## In₄GaAs₃Bi₂ [Imm2, No. 44], on the lattice of In4GaAs3Sb2
r2SCAN results
⟨d_NN⟩: 2.757 Å
⟨d⟩ from the Bi site to its 6 NNs: 3.072 Å

## NiAs-type aluminum arsenide, +2% biaxial strain in the (0001) plane, other dimensions held
r2SCAN results
⟨d_NN⟩: 2.661 Å
minimum first-shell distance around As: 2.661 Å
longest center-to-vertex distance in the As coordination polyhedron: 2.661 Å